Simulation summary

Compound; Method; log₁₀ of the hole density in cm⁻³; log10 of the compensating charge concentration in cm⁻³; Solute supersaturation Δμ [eV]
Mg-doped CuGaO2 (10^19.7 cm⁻³) grown at 650 °C with an anion share of 0.55 and a Cu share of 1; r2SCAN; 19.01; 12.05; -0.682